DFT results

According to DFT-r2SCAN, orthorhombic B4C2MgN2 (Cmce, orthorhombic) has a magnetic moment per formula unit of 0.00 μB.

According to PBEsol+SOC, MnCo2CuN (P4/mmm) has a magnetic moment per formula unit of 4.91 μB.

According to DFT-PBE, triclinic CdKNaTe2 (P-1, triclinic) has a magnetic moment per formula unit of 0.00 μB.

According to rev-vdW-DF2+U, orthorhombic BrCrI2 (Cmcm, orthorhombic) (remark: not the ground state) has a magnetic moment per formula unit of 3.0 μB.

According to optB86b-vdW, tetragonal Al2CoRh (P4/mmm, tetragonal) has a magnetic moment per formula unit of 0.21 μB.

At the r2SCAN+U level, NaTiCl2F2 (C2/c) shows a magnetic moment per formula unit of 0.00 μB.

According to rev-vdW-DF2, monoclinic Ag2Co3Sn (C2/m, monoclinic) (remark: another spin order may be lower) has a magnetic moment per formula unit of 4.82 μB.

According to r2SCAN0, monoclinic Ca7CrMg24O32 (C2/m, monoclinic) (remark: the magnetic order is undecided) has a magnetic moment per formula unit of 4.00 μB.

According to DFT-PBE, orthorhombic HO2Y (Pca2_1, orthorhombic) has a magnetic moment per formula unit of 0.00 μB.

According to DFT-r2SCAN, MgMoN2 (P63/mmc) has a magnetic moment per formula unit of 0.00 μB.

According to DFT-r2SCAN, monoclinic MgMn2Pd3 (P2/m, monoclinic) has a magnetic moment per formula unit of 0.00 μB.

According to DFT-HSE06, orthorhombic As2BaMnOTi (Pmmm, orthorhombic) (remark: another spin order may be lower) has a magnetic moment per formula unit of 4.73 μB.

At the rVV10 level, V2SnPt2S10 (Cm) (remark: another spin order may be lower) shows a magnetic moment per formula unit of 2.05 μB.

According to DFT-r2SCAN, orthorhombic Ba2GaO5V (Ima2, orthorhombic) has a magnetic moment per formula unit of 0.00 μB.

At the DFT-r2SCAN level, rhombohedral ErNd3O6 (R-3, rhombohedral) (remark: 4f moments left out) shows a magnetic moment per formula unit of 0.00 μB.

According to DFT-r2SCAN, hexagonal CeNiTl (P-62m, hexagonal) (remark: the magnetic order is undecided) has a magnetic moment per formula unit of 0.00 μB.